formula	symmetry	functional	result
Ge-IV	-	PET-MAD-S 1.6 (machine-learned potential)	unit cell volume 339.3 Å³; number of atoms in the cell 16; volume per atom 21.20 Å³
hexagonal Ga2O3	P63/mmc, no. 194	LC-ωPBE	unit cell volume 100.2 Å³; number of atoms in the cell 10
HfPtVS6	P312	r²SCAN+D3(BJ)	volume of the unit cell (9 atoms) 178.8 Å³; volume per atom 19.87 Å³
hexagonal ordered Ni3Al0.5Ga0.5Si2	P6/mmm, no. 191	r2SCAN	volume of the conventional unit cell (12 atoms) 154.5 Å³
triclinic TlClBr2	P1, no. 1	PET-MAD-S 1.6+D3(BJ) (machine-learned potential)	unit cell volume 249.0 Å³; number of atoms in the cell 8
monoclinic MnScO3	Cc, no. 9	r2SCAN	volume of the conventional unit cell 217.2 Å³; number of atoms in the cell 20
Sr4Ca4SiGe3	I4mm	SevenNet-l3i5 (machine-learned potential)	unit cell volume 769.5 Å³; number of formula units Z 2; volume per atom 32.06 Å³
trigonal La2O3	P-3m1, no. 164	PET-MAD-S 1.6 (machine-learned potential)	volume of the conventional unit cell (Z = 1) 81.50 Å³
tetragonal V2AuAl	I4/mmm, no. 139	PBEsol	unit cell volume (Z = 2) 112.9 Å³
CuAu-I ordered InGaAs2	-	PBEsol	volume of the unit cell 101.6 Å³; number of formula units Z 1
GeSb2S2Te2	Imm2	LDA	volume of the conventional unit cell 374.5 Å³; number of formula units Z 2
CaZr2Pt3	P4/mmm	MACE-MPA-0 (machine-learned potential)	unit cell volume (Z = 1) 121.5 Å³
Hg4SSeTe2	Amm2	r²SCAN50	unit cell volume 484.7 Å³; number of atoms in the cell 16
cubic NiZnSi	F-43m, no. 216	r2SCAN	cell volume V (12 atoms) 164.4 Å³
tetragonal CuGaSeS	P-4, no. 81	PBEsol	cell volume (Z = 4) 317.7 Å³
LiBa16Ag7Sc8O32	I4/mmm	r2SCAN	cell volume (Z = 2) 2277 Å³; volume per atom 17.79 Å³
hexagonal Nb4InC2O	P-6m2, no. 187	r²SCAN-L	cell volume 110.4 Å³; number of atoms in the cell 8
orthorhombic CsSc3Te5	Pnma, no. 62	r²SCAN+rVV10	unit cell volume (36 atoms) 1187 Å³
β-Zr	Im-3m, no. 229	r2SCAN	unit cell volume 45.78 Å³; number of atoms in the cell 2
WC-type MoN	P-6m2, no. 187	revTPSS	conventional cell volume (Z = 1) 20.23 Å³
ZrOS	P213	PET-OMAD-S (machine-learned potential)	cell volume V (12 atoms) 182.6 Å³
monoclinic HoMnPS	C2/m, no. 12	r²SCAN+rVV10	volume of the conventional unit cell (Z = 16) 1338 Å³
tetragonal CaTa2Ru3	P4/mmm, no. 123	r2SCAN	cell volume (6 atoms) 103.0 Å³
Ta2VN5	P21/c	r2SCAN	unit cell volume (Z = 4) 389.4 Å³; volume per atom 12.17 Å³